Computed values

- orthorhombic Ca1 P2 Sr2 in Ibam, orthorhombic, phosphorus vacancy: r2SCAN+rVV10 with HSE06 band edges unpaired-electron count n_unp at a net charge of +2 1, unpaired-electron count n_unp at a net charge of +1 0.00, unpaired-electron count n_unp at a net charge of 0 1
- CaY3S4 in Pmmm: r2SCAN free-carrier plasma energy without interband screening 4.92 eV, minimum principal-axis bare plasma energy ħω_p,min 3.17 eV, lowest plasmon frequency 2.68 eV, energy width of the transparent range above the plasmon 1.20 eV, plasmonic figure of merit −ε′/ε″ at 633 nm 2.4, αs (opaque sample) 32 %
- L12 ScRh3(110), terminated by ScRh over 2 Rh: r2SCAN WF 3.75 eV
- tetragonal K1 Li2 P1 S4 in I-42m, tetragonal: r2SCAN shifted to the HSE06 gap E_onset (direct absorption, α = 1/μm) 4.40 eV, calculated energy difference ΔE (absorption onset minus band gap) 0.87 eV, E_onset (direct absorption, α = 10/μm) 5.25 eV, 589 nm absorption coefficient due to k-conserving transitions 0.00 per μm, maximum theoretical PV efficiency for a 0.5-micrometer-thick absorber (direct absorption only) 0.1 %